{"formula": "In6S2OSe6", "sg": "Imm2", "xc": "r²SCAN", "formation energy per atom [eV per atom]": -0.75}
{"formula": "BaTiTeO6", "sg": "No. 149", "xc": "r²SCAN", "formation energy per atom [eV per atom]": -2.45}
{"formula": "K2CuNbS4", "sg": "No. 70", "xc": "HSEsol", "formation energy per atom [eV per atom]": -1.18}
{"formula": "MgInBr2Cl", "sg": "No. 123", "xc": "GGA-PBEsol", "formation energy per atom [eV per atom]": -1.29}
{"formula": "Tl2ReBr2Cl4", "sg": "I4/mmm", "xc": "r²SCAN+rVV10", "formation energy per atom [eV per atom]": -1.01}
{"formula": "MnCu4Sn", "sg": "No. 216", "xc": "r²SCAN", "formation energy per atom [eV per atom]": -0.04}
{"formula": "KAg2SbS4", "sg": "No. 121", "xc": "revPBE", "formation energy per atom [eV per atom]": -0.36}
{"formula": "Sr2V0.5Fe0.5O4", "sg": "No. 139", "case": "random substitutional alloy", "xc": "r²SCAN+U", "formation energy per atom [eV per atom]": -2.81}
{"formula": "Rb3BrF2", "sg": "No. 71", "xc": "r²SCAN+rVV10", "formation energy per atom [eV per atom]": -2.58}
{"formula": "BiSbOS2", "sg": "No. 129", "xc": "r²SCAN+D3(BJ)", "formation energy per atom [eV per atom]": -0.77}
{"formula": "AgCuIn2S4", "sg": "Ama2", "xc": "GGA-PBEsol", "formation energy per atom [eV per atom]": -0.44}
{"formula": "KScTe2", "sg": "No. 166", "xc": "LDA", "formation energy per atom [eV per atom]": -1.34}